Computed values

| crystal | symmetry | system | functional | remark | phonon-limited resistivity at 300 K [μΩ cm] | measured |
|---|---|---|---|---|---|---|
| rutile-type IrO₂ | - | (100)-plane biaxial strain: -2.25%, cell clamped out of plane | DFT-PBEsol | - | 7.4 | unstrained IrO2 (rutile, P42/mnm): resistivity 49 μΩ cm (300 K) |
| Nb₂CP MAX phase | - | - | DFT-PBEsol | - | 15.5 | - |
| trigonal PtCuAl | P3m1 | - | DFT-r2SCAN | - | 8.7 | - |
| AlB2-type YB₂ | - | - | DFT-PBEsol | - | 12.9 | resistivity 39 μΩ cm (298 K) |
| WMoAgAl5 | P4/mmm | - | DFT-PBEsol | doubtful | 30.7 | - |
| tetragonal Ti₂Ag | I4/mmm | (001) plane strained biaxially by -1.5% | DFT-PBEsol | - | 26.4 | - |
| body-centered cubic Ba | - | - | DFT-r2SCAN | - | 24.7 | resistivity 36 μΩ cm (293 K) |
| hexagonal TaWMoP₃ | P6̄ | - | DFT-PBEsol | - | 18.1 | - |